Simulation summary

Nb$_6$AlTe (Pm$\bar{3}$) by linear response in r2SCAN => total EPC strength 1.48
MgTiRh$_2$ (Fm$\bar{3}$m) by linear response in PBEsol => total EPC strength 0.06